Computed values

1. InAsO$_3$ [Pnma, orthorhombic]: r2SCAN+rVV10 shear modulus 63 GPa, Young's modulus 162 GPa
2. CaTaPd$_6$ [P4/mmm, tetragonal]: DFT-r2SCAN shear modulus 71.1 GPa, Young's modulus 184 GPa, Poisson ratio 0.29, density 11.1 g/cm³, hydrostatic bulk modulus 149 GPa, universal anisotropy index 0.23
3. Sc$_8$CO$_3$N$_3$ [R$\bar{3}$m, rhombohedral]: DFT-r2SCAN shear modulus 121 GPa, Young's modulus 293 GPa, Poisson ratio 0.21, density 4.18 g/cm³, hydrostatic bulk modulus 171 GPa, universal anisotropy index 0.08
4. La$_2$PtCu$_3$Ga$_4$ [P$\bar{4}$m2, tetragonal]: DFT-r2SCAN shear modulus 34.8 GPa, Young's modulus 93.6 GPa, Poisson ratio 0.34, density 8.41 g/cm³, hydrostatic bulk modulus 99.0 GPa, universal anisotropy index 0.74
5. TlFeTe2 [P21/c, No. 14]: r2SCAN+rVV10 shear modulus 7 GPa, Young's modulus 18 GPa
6. Mg$_3$WN$_4$ [Pmn2$_1$, orthorhombic]: DFT-r2SCAN shear modulus 62 GPa, Young's modulus 160 GPa
7. Cd$_2$SiS$_4$ [I$\bar{4}$2m, tetragonal]: r2SCAN+rVV10 shear modulus 15 GPa, Young's modulus 39 GPa
8. KTh$_2$(PO$_4$)$_3$ (potassium thorium phosphate) [C2/c, monoclinic]: DFT-r2SCAN shear modulus 48.6 GPa, Young's modulus 124 GPa, Poisson ratio 0.28, density 5.40 g/cm³, hydrostatic bulk modulus 91.8 GPa, universal anisotropy index 0.30; vs measured: KTh2(PO4)3 (monoclinic, Cc): density 5.451 g/cm³ (X-ray diffraction)